formula & symmetry & case & functional & remark & result \\
\hline
stannite-type Cu$_{2}$ZnSiTe$_{4}$ & - & +2.4% (100) biaxial strain, out-of-plane dimension fixed & PET-OMat-S+D3(BJ) (machine-learned potential) & without LO-TO splitting & highest-frequency Γ mode without LO–TO splitting 335 cm-1 \\
SrGaN & P4/nmm & - & Boltzmann equation in r2SCAN & - & off-diagonal share of the lattice thermal conductivity at room temperature from r2SCAN Boltzmann transport 6.19 %; mean fractional phonon linewidth ⟨Γ/ω⟩ at room temperature from r²SCAN 4.3 % \\
L12 AgAu$_{3}$ & - & - & r2SCAN meta-GGA & - & shear modulus 23 GPa; elastic modulus (E) 66 GPa \\
Y$_{2}$MgInC & P4/mmm & - & r2SCAN meta-GGA & - & reflectance at a wavelength of 450 nm 43 %; reflectance at a wavelength of 550 nm 41 %; reflectance at a wavelength of 633 nm 42 %; reflectance at a wavelength of 650 nm 42 % \\
a-AlPO$_{x}$ (Al:P = 78:22) & - & - & r2SCAN with HSE06's shift & a learned potential made the glass & calculated Tauc band gap 6.248 eV; refractive index at a wavelength of 633 nm 1.605 \\
AgAu$_{5}$Zn$_{2}$ & Immm & - & r2SCAN meta-GGA & - & ρλ along the worst axis 11.1 ×10⁻¹⁶ Ω m² \\
amorphous Si58Al33B9 oxide & - & - & r2SCAN+rVV10 & a learned potential made the glass; this method failed its lab check; its conductivities tend to be low & diffuson thermal conductivity (Allen-Feldman) at room temperature 0.927 W/m·K; thermal diffusivity (300 K) 0.497 mm²/s \\
Y$_{2}$Zn$_{2}$Al & Immm & - & r2SCAN meta-GGA & - & mean Bader atomic volume of yttrium 17.9 Å³; mean Bader atomic volume of zinc 25.1 Å³; mean Bader atomic volume of aluminum 21.1 Å³ \\
Cs$_{2}$TeBr & Cmcm & - & r2SCAN+rVV10 & - & formation enthalpy -1.45 eV/atom \\
ZnO & P3m1 & -2.4% biaxial strain in the (0001) plane & r2SCAN meta-GGA & - & wavenumber of the lowest-lying optical phonon at the Brillouin zone centre (negative if imaginary) 52.67 cm-1 \\
TbZrSb & I4/mmm & - & r2SCAN+rVV10 & - & mean Bader atomic volume of terbium 19.9 Å³; mean Bader atomic volume of zirconium 20.2 Å³; mean Bader atomic volume of antimony 35.3 Å³ \\
Mg$_{4}$Rh & Pbam & - & r2SCAN meta-GGA & - & calculated energy gap 0.00 eV \\
Zn$_{3}$Se$_{2}$S & Cc & - & r2SCAN meta-GGA & signs depend on the cell's orientation & r23 Pockels coefficient -1.27 pm/V; r13 Pockels coefficient -1.26 pm/V; r31 Pockels coefficient 0.02 pm/V; r53 Pockels coefficient 0.00 pm/V \\
KGeO(PO4) & Pna21 & Ga on Ge's site, site 4a at 0.13 0.5 0.56 & r2SCAN with HSE06 band edges & - & zero-phonon transition energy for electron capture by the q = 0 defect 4.14 eV; lattice relaxation energy for electron capture by the 0 charge state 1.07 eV; average phonon energy for electron capture in charge state 0 74 meV; lower limit on the Huang–Rhys factor for electron capture by a center of charge 0 14.4; classical energy barrier to non-radiative electron capture by the defect in charge state 0 2.20 eV; vertical emission energy for radiative electron capture by the 0 state 3.07 eV \\
AgInGeTe$_{4}$ & I$\bar{4}$ & - & r2SCAN and r2SCAN+rVV10 & - & highest polar LO phonon frequency 234 cm-1 \\
Rb$_{2}$Au$_{5}$In$_{3}$(011) slab & C2/m & - & r2SCAN meta-GGA & - & vacuum work function 3.30 eV \\